Computed values

We ran MACE-MPA-0 (machine-learned potential) on SrCaMn<sub>4</sub>P<sub>4</sub> [Cmmm] (remark: doubtful: it relaxed to a cell whose proportions differ from the given one's by over 8%) and found that its volume of the conventional unit cell is 330.4 Å³ and its number of atoms in the cell is 20.

When Ag3NbS4 [P-43m] is calculated with DFT-LDA, the volume of the conventional unit cell is 198.5 Å³ and the number of formula units Z is 1.

When In<sub>5</sub>P<sub>2</sub>As<sub>2</sub>Sb [I-4m2] is calculated with GFN1-xTB (tight binding), the volume of the conventional unit cell is 571.8 Å³ and the number of formula units Z is 2.

When LaPd<sub>6</sub>Sb<sub>3</sub> [P1] is calculated with r2SCAN meta-GGA, the volume of the conventional unit cell is 197.7 Å³ and the number of atoms in the cell is 10.